First-principles data

V6PtGa (space group Pm-3) by DFT-r2SCAN → net moment 0.00 μB per atom
Ba2Ag2CoO2Se2 (space group I4/mmm) by DFT-r2SCAN → electron density of states mass 0.53 m_e, effective density of conduction states at 300 K 9.7e+18 per cm³, distance to the next conduction band of its spin 0.50 eV, hole mass 0.90 m_e, hole density of states mass 1.5 m_e, effective density of valence states at 300 K 4.7e+19 per cm³
amorphous Zn57In24Hf14Al5 oxide by DFT-r2SCAN (remark: a learned potential made the glass) → static dielectric constant 13.981
C4H16Cl2CuN4O8 (space group P-1) by r2SCAN+rVV10 → calculated band gap 1.77 eV
Ba3Bi2RuO9 (space group P-3c1) by DFT-r2SCAN → states at Fermi level with spin-orbit coupling 0.14 per eV per atom
MgZn2S3 (space group Imm2) by r2SCAN+rVV10 → shear modulus 29 GPa, Young's modulus 76 GPa
Ti3V2 (space group R-3m) by DFT-r2SCAN → density 5.223 g/cm³, mean distance to the nearest neighbour 2.527 Å, lattice constant a 4.529 Å, lattice constant c 13.18 Å, mean distance from the V site to its 8 nearest neighbours 2.679 Å
Pb(PF6)Br (space group P1) by DFT-r2SCAN → hole mass (along [110]) 0.92 m_e, hole mass (at 4° from [1−10]) 2.6 m_e